Computed values

When NpHgCl₅ (P1̄) is calculated with r2SCAN+rVV10, the first-neighbor distance r(Np–Cl) is 2.51 Å and the first-neighbor distance r(Hg–Cl) is 2.52 Å. We ran MACE-MPA-0+D3(BJ) (machine-learned potential) on GaCd₂LiTe₄ (I4̄2m) and found that its volume per atom is 31.9 Å^3/atom. We ran r2SCAN meta-GGA on BiCsS₂ (R3m) and found that its bulk modulus B_0 is 40 GPa. We ran r2SCAN+rVV10 on VMoS4F (P1) and found that its volume per atom is 17.5 Å^3/atom. We ran r2SCAN+rVV10 on Sr9As4S15 (R3m) and found that its E above hull is 0.0 meV per atom, its atomization energy per atom is 4.39 eV per atom and its D_calc is 3.63 g/cc. We ran r2SCAN meta-GGA on Zn₆YSr₅ (Cmmm) and found that its first-neighbor distance r(Y–Zn) is 3.11 Å and its first-neighbor distance r(Sr–Zn) is 3.21 Å. We ran r2SCAN meta-GGA on Cr3Si-type V₃Ge and found that its vanadium 3d density of states at the Fermi energy per eV per vanadium atom is 1.56, its germanium 4s density of states at the Fermi energy per eV per germanium atom is 0.016 and its germanium 4p density of states at the Fermi energy per eV per germanium atom is 0.18. We ran r2SCAN+rVV10 with HSE06 band edges on Li_Mg in ordered Mg₀.₂₅Hg₀.₇₅Te (P4̄3m) (in the growth that favours it most) and found that its defect formation energy E^f for a mid-gap Fermi level is 0.35 eV.